Calculated properties

When Sn in P-62m is calculated with DFT (r2SCAN), the density is 7.288 g/cm³, the mean distance to the nearest neighbour is 3.219 Å, the lattice constant a is 9.271 Å, the lattice constant c is 3.270 Å and the mean distance from the Sn site to its first shell of neighbours is 3.380 Å. In the lab, Sn (β (white), I41/amd) shows a density of 7.31 g/cm³ (293 K).

When NiAs-type CoSb is calculated with DFT (r2SCAN), the field gradient Vzz (Co) is -1.17 ×10²¹ V/m², the field gradient's asymmetry (Co) is 0.07, the quadrupole coupling size (Co) is 11.8 MHz, the highest NQR line (Co) is 2.54 MHz, the field gradient Vzz (Sb) is 10.9 ×10²¹ V/m² and the field gradient's asymmetry (Sb) is 0.01.

We ran DFT (PBEsol) on EuAuGe in P-6m2 (remark: doubtful) and found that its density of states within about 0.2 eV of the Fermi level is 1.631 states/eV per atom.

We ran a model fitted to full electron-phonon transport (PBEsol, on bands fitted to HSE06's, with spin-orbit coupling) on AgAl2AsTe2 in I-4m2 (carriers: holes) (remark: not converged) and found that its best power factor with holes, as a mean over directions, by a model fitted to full matrix elements is 11 μW/(cm K²).